Computed values

Crystal  Symmetry  Case  Method  RPA reaction energy for release of solid Zn [eV per Zn atom]
ZnGeP2  P-4m2  reaction: release_Zn  the RPA on a reaction (on r2SCAN's orbitals)  0.94